Simulation summary

Br$_2$FTlV in #123 was studied in r²SCAN+U+rVV10, where its energy above hull equals 74 meV/atom, its density equals 6.17 g/cm³ and its formation energy with spin-orbit coupling equals -1.537 eV/atom.
Within r²SCAN+rVV10, Cl$_6$HfInRb in #163 is found to have an energy above hull of 71 meV/atom, a cohesive energy of 3.97 eV/atom, a density of 3.48 g/cm³ and a formation energy with spin-orbit coupling of -1.961 eV/atom.